DFT results

compound	symmetry	functional	shear modulus [GPa]	Young's modulus [GPa]	Poisson ratio	density [g/cm³]	hydrostatic bulk modulus [GPa]	universal anisotropy index
PtNb2Se2S4	C2/m	r²SCAN+rVV10	25.1	63.3	0.26	5.97	33.0	4.2
Pt9Fe2W	P4/mmm	r2SCAN	100	266	0.33	19.1	256	0.40